Within r2SCAN meta-GGA, Ga$_2$MgN$_4$Sn (Pmn2$_1$, orthorhombic) is found to have a total magnetic moment of 0.00 μB per formula unit. NiV$_2$O$_6$ (nickel metavanadate) (Amm2, orthorhombic) was studied in PBEsol+U (remark: other calculations of this phase find no net moment), where its total magnetic moment equals 2.00 μB/formula unit. Ca$_3$Fe$_6$O$_{16}$Sn$_2$ (Pm, monoclinic) was studied in r2SCAN+U, where its total magnetic moment equals 0.00 μB per formula unit. CaO$_{12}$Rh$_4$V$_3$ (Im$\bar{3}$, cubic) was studied in r2SCAN meta-GGA (remark: another spin order may be lower), where its total magnetic moment per formula unit equals 4.98 μB.